Simulation summary

formula; symmetry; theory; remark; result
MgCdSe2; P3m1; r2SCAN+rVV10 and r2SCAN; signs depend on the cell's orientation; "e15 component of the piezoelectric stress tensor 0.15 C m⁻²; e22 component of the piezoelectric stress tensor -0.02 C m⁻²; e31 component of the piezoelectric stress tensor 0.19 C m⁻²; e33 component of the piezoelectric stress tensor -0.38 C m⁻²"
HgZn2S3; Fdd2; r2SCAN; signs depend on the cell's orientation; "e15 component of the piezoelectric stress tensor -0.29 C m⁻²; e24 component of the piezoelectric stress tensor 0.32 C m⁻²; e31 component of the piezoelectric stress tensor -0.33 C m⁻²; e32 component of the piezoelectric stress tensor 0.30 C m⁻²; e33 component of the piezoelectric stress tensor -0.01 C m⁻²"
LaSnF₇; P2₁; r2SCAN; signs depend on the cell's orientation; "e14 component of the piezoelectric stress tensor 0.03 C m⁻²; e16 component of the piezoelectric stress tensor -0.11 C m⁻²; e21 component of the piezoelectric stress tensor -0.21 C m⁻²; e22 component of the piezoelectric stress tensor -0.32 C m⁻²; e23 component of the piezoelectric stress tensor -0.13 C m⁻²; e25 component of the piezoelectric stress tensor -0.04 C m⁻²"
stannite-type copper cobalt tin sulfide; -; r2SCAN and PBEsol+U; signs depend on the cell's orientation; "e14 component of the piezoelectric stress tensor -0.05 C m⁻²; e36 component of the piezoelectric stress tensor 0.01 C m⁻²"
Sr₆Bi₂O₁₁; P1; r2SCAN; signs depend on the cell's orientation; "e21 component of the piezoelectric stress tensor 0.03 C m⁻²; e22 component of the piezoelectric stress tensor -0.13 C m⁻²; e23 component of the piezoelectric stress tensor 0.03 C m⁻²; e24 component of the piezoelectric stress tensor -0.04 C m⁻²; e25 component of the piezoelectric stress tensor -0.02 C m⁻²; e26 component of the piezoelectric stress tensor -0.08 C m⁻²"
Be₂SnGeAs₄; I-4; r2SCAN; signs depend on the cell's orientation; "e14 component of the piezoelectric stress tensor -0.10 C m⁻²; e15 component of the piezoelectric stress tensor -0.01 C m⁻²; e31 component of the piezoelectric stress tensor -0.01 C m⁻²; e36 component of the piezoelectric stress tensor -0.11 C m⁻²"
CuMnInTe3; Cm; r2SCAN+rVV10 and PBEsol+U; signs depend on the cell's orientation; "e11 component of the piezoelectric stress tensor -0.03 C m⁻²; e12 component of the piezoelectric stress tensor -0.03 C m⁻²; e13 component of the piezoelectric stress tensor 0.01 C m⁻²; e15 component of the piezoelectric stress tensor 0.04 C m⁻²; e24 component of the piezoelectric stress tensor 0.01 C m⁻²; e26 component of the piezoelectric stress tensor -0.02 C m⁻²"
ZnInGaTe3S; P1; r2SCAN+rVV10 and r2SCAN; signs depend on the cell's orientation; "e11 component of the piezoelectric stress tensor -0.03 C m⁻²; e12 component of the piezoelectric stress tensor 0.01 C m⁻²; e13 component of the piezoelectric stress tensor -0.01 C m⁻²; e14 component of the piezoelectric stress tensor 0.08 C m⁻²; e15 component of the piezoelectric stress tensor -0.02 C m⁻²; e16 component of the piezoelectric stress tensor 0.02 C m⁻²"